Simulation summary

[DFT-HSE06] tetragonal potassium osmium bromide K₂OsBr₆ [I4/mmm, tetragonal]: calculated energy band gap = 1.38 eV
[DFT-r2SCAN] cubic praseodymium palladium sulfide PrPd₃S₄ [Pm3̄n, cubic]: Pr 5d electron count per atom (filled states) = 1.9, Pd 4d electron count per atom (filled states) = 9.0, normalized first moment of the occupied Pd 4d projected density of states about E_F = -3.15 eV, S 3p electron count per atom (filled states) = 4.5, normalized first moment of the occupied S 3p projected density of states about E_F = -4.23 eV
[DFT-r2SCAN] tetragonal neptunium copper germanide NpCu₂Ge₂ [I4/mmm, tetragonal]: nearest-neighbour bond length d(Cu–Ge) = 2.43 Å, nearest-neighbour bond length d(Np–Ge) = 3.15 Å
[DFT-r2SCAN] orthorhombic Sc₈Ru₂Al intermetallic [Imm2, orthorhombic]: electric field gradient (EFG) V_zz at ruthenium nuclei = 7.77 ×10²¹ V/m², EFG asymmetry parameter η at the Ru site = 0.70, unsigned quadrupole coupling constant (QCC) of Ru = 86.4 MHz, Ru NQR frequency ν_NQR (highest line) = 24.0 MHz, electric field gradient (EFG) V_zz at aluminum nuclei = -0.86 ×10²¹ V/m², EFG asymmetry parameter η at the Al site = 0.78
[r²SCAN+rVV10] orthorhombic barium bismuth iron selenide Ba₂BiFeSe₅ [Pnma, orthorhombic]: net magnetic moment μ = 0.00 Bohr magnetons per atom
[DFT-r2SCAN] tetragonal neodymium rhodium silicide NdRhSi₃ [I4mm, tetragonal]: average interband ε₂ between 800 and 2500 nm = 32
[DFT-PBEsol] Ba2Ru3O8 [C2/m], -2.4% biaxial strain in the (001) plane: calculated energy band gap = 0.00 eV
[DFT-r2SCAN] trigonal BaMg₂P₂O₈ [P3̄, trigonal]: nearest-neighbour bond length d(P–O) = 1.51 Å, nearest-neighbour bond length d(Mg–O) = 1.89 Å, nearest-neighbour bond length d(Ba–O) = 2.78 Å
[DFT-HSE06] β-Ga₂O₃ [C2/m, monoclinic], Ag interstitial migration, singly positive: migration barrier E_m in the [0 1 0] direction = 0.08 eV
[DFT-r2SCAN] MgSnTeO6 [P-31c], at 600 K: median v_g (heat carriers, highest-κ direction) = 2.8 km/s, median heat-carrier lifetime in the most thermally conductive direction = 4.1 ps
[PBEsol+DMFT] trigonal barium molybdenum vanadium oxide BaMoV₂O₈ [P3̄m1, trigonal]: maximum long-time d-shell magnetic moment in the paramagnetic phase = 1.411 μ_B, maximum instantaneous local moment of a d shell = 1.967 μ_B
[DFT-r2SCAN] orthorhombic lanthanum nickel silicide LaNi₁₀Si₂ [Immm, orthorhombic]: net magnetic moment μ = 0.11 Bohr magnetons per atom
[r²SCAN+rVV10] amorphous Si79Ca21 oxynitride with 36% N (remark: a learned potential made the glass; this method failed its lab check; its conductivities tend to be low): κ_AF at 300 K = 0.965 W m-1 K-1, D_th at 300 K = 0.490 mm²/s
[SCAN] B2 TlBr: v_L = 2.32 km/s, speed of sound (shear) = 1.19 km/s, Debye temperature (Θ_D) = 125 K; vs lab value: longitudinal speed of sound = 2.13 km/s (298 K), transverse speed of sound = 1.096 km/s (CsCl type, single crystal, 298 K, Hill average of single-crystal constants, ultrasonic pulse), Debye temperature = 116 K (cubic, single crystal)
[DFT-r2SCAN] tetragonal hafnium titanium platinum antimonide Hf₂TiPt₄Sb₄ [I4̄2m, tetragonal] (remark: signs depend on the cell's orientation): lattice-mediated part of the Pockels coefficient r41 = -0.55 pm/V, lattice-mediated part of the Pockels coefficient r63 = -0.58 pm/V
[DFT-r2SCAN] Sc6IrAs2 [P-62m]: nearest-neighbour bond length d(Sc–Ir) = 2.67 Å, nearest-neighbour bond length d(Sc–As) = 2.82 Å
[DFT-r2SCAN] hexagonal NH₄VBr₃ [P6₃, hexagonal]: T_ord (mean field) = 385 K, Curie-Weiss temperature θ_CW = -325 K
[DFT-HSE06] cubic LuCu₄In intermetallic [F4̄3m, cubic], +3.6% (001) biaxial strain: calculated energy band gap = 0.00 eV
[DFT-r2SCAN] LiFe2Pd3Al6 [C2/m]: formation enthalpy = -0.58 eV per atom
[DFT-r2SCAN] orthorhombic BaGeN₂ [Cmce, orthorhombic]: frequency ω of the strongest infrared-active mode = 749 cm-1, absolute infrared intensity of the most intense band = 871 km/mol, total infrared intensity = 4012 km/mol, frequency of the highest polar LO mode = 880 cm-1
[DFT-r2SCAN] trigonal WCrAl intermetallic [P3m1, trigonal]: DOS(E_F) (with SOC) = 0.08 per eV per atom, cohesive energy including spin-orbit coupling = 4.90 eV per atom
[r²SCAN+rVV10 shifted to the HSE06 gap] C14H17NO3 [P-1]: refractive index (589 nm, 31° from c) = 1.54, principal refractive index at 589 nm (30° from b) = 1.87, refractive index for 589 nm light polarised at an angle of 36° to the a-axis = 2.15
[DFT-r2SCAN] rhombohedral lanthanum palladium phosphide La₂Pd₆P [R3̄m, rhombohedral]: DOS at the Fermi level = 0.56 per eV per atom
[DFT-r2SCAN] chalcopyrite CdGeP₂: nearest-neighbour bond length d(Ge–P) = 2.34 Å, nearest-neighbour bond length d(Cd–P) = 2.56 Å